Computed values

[DFT-r2SCAN] AuCu3-type UPb3 (Pm-3m, no. 221) (remark: not the ground state): unit cell volume (Z = 1) = 111.7 Å³
[r2SCAN+U+rVV10] Rb2AgFeCl6 (Fm-3m, no. 225): unit cell volume = 1022 Å³, number of atoms in the cell = 40
[DFT-PBEsol] SrCuOSe (Cmcm): unit cell volume (Z = 4) = 315.4 Å³, volume per atom = 19.71 Å³
[DFT-PBEsol] ZrSeTe (F-43m, no. 216) (remark: doubtful: two programs disagree under PBEsol): unit cell volume = 1337 Å³, number of atoms in the cell = 48